Simulation summary

Sb4Te3 [R-3m], dilute Cu solute; r2SCAN+rVV10 (remark: it replaces Sb); heat of solution ΔH_sol at the solubility limit 0.14 eV; volume difference relative to the pure host -16.5 Å³ per solute atom
gamma-titanium aluminide [P4/mmm], dilute Ge solute; r2SCAN meta-GGA (remark: it replaces Al); heat of solution ΔH_sol at the solubility limit 0.62 eV; volume difference relative to the pure host -2.4 Å³ per solute atom
hexagonal Mn3Sn [P63/mmc], dilute Te solute; r2SCAN meta-GGA (remark: it replaces Sn); heat of solution ΔH_sol at the solubility limit 1.36 eV; volume difference relative to the pure host 2.1 Å³ per solute atom
hP12-tungsten diboride, dilute Si solute; r2SCAN meta-GGA (remark: it replaces B); heat of solution ΔH_sol at the solubility limit 1.72 eV; volume difference relative to the pure host 7.1 Å³ per solute atom
AlB2-type manganese diboride [P6/mmm], dilute Cu solute; r2SCAN meta-GGA (remark: it replaces Mn); heat of solution ΔH_sol at the solubility limit 1.68 eV; volume difference relative to the pure host 2.1 Å³ per solute atom; solute magnetic moment 0.2 Bohr magnetons
ZrCuGe2 [P4/nmm], dilute P solute; r2SCAN meta-GGA (remark: it replaces Ge); heat of solution ΔH_sol at the solubility limit 0.02 eV; volume difference relative to the pure host -3.6 Å³ per solute atom
HfAl4C4 [P-3m1], dilute Bi solute; r2SCAN meta-GGA (remark: it replaces Al); heat of solution ΔH_sol at the solubility limit 3.80 eV; volume difference relative to the pure host 11.2 Å³ per solute atom
Ir3Ge7 [Im-3m], dilute As solute; r2SCAN meta-GGA (remark: it replaces Ge); heat of solution ΔH_sol at the solubility limit 0.88 eV; volume difference relative to the pure host 3.0 Å³ per solute atom